DFT results

Formula, Space group, System, Theory, Remark, Result
Pt₂Ni₃, "Fdd2, #43", -, r2SCAN+SOC, -, mL(Pt) with spins along the a direction 0.094 μB; orbital moment μL of Pt for spins parallel to the c axis 0.105 μB
AlGaCdTe₄, "I4̄, #82", -, r2SCAN+rVV10, -, cell volume per atom 32.1 A^3/atom
C14H12O4, P-1, -, r2SCAN+rVV10, -, minimum hydrogen–oxygen bond distance d_min 0.98 Å; minimum carbon–hydrogen bond distance d_min 1.08 Å; minimum carbon–oxygen bond distance d_min 1.23 Å; smallest carbon–carbon separation d_min 1.38 Å
CaSrS₂, "P4/nmm, #129", -, r2SCAN and r2SCAN+rVV10, -, electronic dielectric constant 4.44; ionic part of the relative permittivity 6.59; optical refractive index 2.11; birefringence 0.002; electronic zero-frequency reflectivity R(0) 0.127; electronic polarizability volume 12.8 Å³ per formula unit
Lu₂O₃ (110) covered by Sr₃BiN (110), -, -, r2SCAN+rVV10 with HSE06 band edges, -, valence band offset (Sr₃BiN relative to Lu₂O₃) 4.27 eV; conduction band offset (Sr₃BiN relative to Lu₂O₃) -0.72 eV
ZnRh₂CaSi, "I4mm, #107", at a pressure of 5 GPa, r²SCAN, -, wavenumber of the lowest-lying optical phonon at the Brillouin zone centre (negative if imaginary) 143.0 cm⁻¹
Ga₂Co₄La₃, "C2/m, #12", -, r²SCAN, -, smallest cobalt–cobalt separation d_min 2.37 Å; minimum cobalt–gallium bond distance d_min 2.42 Å; minimum lanthanum–cobalt bond distance d_min 2.72 Å
AlGa₄Ir, "I4/mcm, #140", -, HSE06, -, incompressibility 110 GPa
Zr2PdSi2, P4/mbm, -, r2SCAN+rVV10, doubtful: it includes the strain energy of another functional's geometry, formation energy per atom -0.98 eV/atom
ZrCuCsSe₃, "Cmcm, #63", -, r2SCAN+rVV10 shifted to the HSE06 gap, -, calculated absorption onset relative to the band gap 0.04 eV; direct-transition absorption onset at α = 10 × 10⁴ cm⁻¹ 2.19 eV; 589 nm absorption coefficient due to k-conserving transitions 8.1 per μm; ideal solar cell efficiency for a 0.5 μm thick absorber with direct absorption only 29.4 %
RuCa₃NaO₆, "R3̄c, #167", -, r2SCAN+SOC, -, MCA energy 0.14 meV per magnetic atom
C9H10N4S2, P-1, -, r2SCAN+rVV10, -, calculated direct band gap 3.40 eV
CuN₂H₆Br, "C2/c, #15", -, r2SCAN and r2SCAN+rVV10, -, electronic dielectric constant 3.25; ionic part of the relative permittivity 2.61; optical refractive index 1.80; birefringence 0.221; electronic zero-frequency reflectivity R(0) 0.082; electronic polarizability volume 11.1 Å³ per formula unit
InMgKP₂, "C2/m, #12", -, r2SCAN+rVV10 shifted to the HSE06 gap, -, RI at 589 nm (28° from the c axis) 2.78; refractive index at 589 nm in a direction 37° from the a axis 3.04; RI at 589 nm (along b) 3.21
NiHf₂N, "Cmcm, #63", -, r²SCAN, -, ε1 at 633 nm -0.50; ε2 at 633 nm 17
TlPd₆V, "P4/mmm, #123", -, r²SCAN, -, cell volume per atom 15.5 A^3/atom
BiInSe, Pnma, -, r2SCAN shifted to the HSE06 gap+SOC, -, a-axis refractive index at 589 nm 4.21; RI at 589 nm (along b) 3.49; c-axis refractive index at 589 nm 3.77
PtO₂N₂, "R3̄m, #166", F at the O position, r2SCAN+rVV10 with HSE06 band edges, -, ε(0/+) − Ev 1.41 eV; Ec − ε(0/+) 1.94 eV; ε(-/0) − Ev 2.61 eV; Ec − ε(-/0) 0.74 eV
RuNiSrGe₂, "I4̄m2, #119", "(001) biaxial strain, ε = -1.5%", PBEsol, -, wavenumber of the lowest-lying optical phonon at the Brillouin zone centre (negative if imaginary) 135.2 cm⁻¹
c-BN, -, strained +1.5% in shear between [110] and [001], SevenNet-l3i5 (machine-learned potential), -, wavenumber of the lowest-lying optical phonon at the Brillouin zone centre (negative if imaginary) 785.1 cm⁻¹
MgSiP₂, "Pna2₁, #33", -, r²SCAN, signs depend on the cell's orientation, r33 -1.50 pm/V; r42 1.41 pm/V; r23 1.28 pm/V; r51 1.17 pm/V; r13 1.10 pm/V
IrMgBa₂O₆, "Fm3̄m, #225", -, r2SCAN shifted to the HSE06 gap, -, static index of refraction (electronic only) 2.46; electronic dielectric constant 6.07; 589 nm refractive index 3.16; direct-transition absorption onset at α = 1 × 10⁴ cm⁻¹ 2.15 eV; calculated absorption onset relative to the band gap 0.51 eV; direct-transition absorption onset at α = 10 × 10⁴ cm⁻¹ 2.24 eV
Mn3Cu3Se8, R-3m, spins 120° order, WC, -, maximum spin magnetic moment on a single atom 3.005 μB; E − E(FM start) 37.87 meV per Mn atom
Li5NpSe5, C2/m, -, r²SCAN, -, VB1–VB2 splitting in the spin channel of the VBM 0.02 eV